DFT results

PBE+D3(BJ) gives B2 AgMg (No. 221) (biaxial ε_∥ = +3%, (001) plane) (remark: doubtful: the k-mesh, or the interpolation on it, may be too coarse) a min. optical phonon freq. at Γ (imag. as negative) of 201.8 cm⁻¹. PET-OMAD-S+D3(BJ) (machine-learned potential) predicts that AlBNAs (No. 160) has a min. optical phonon freq. at Γ (imag. as negative) of 149.9 cm⁻¹.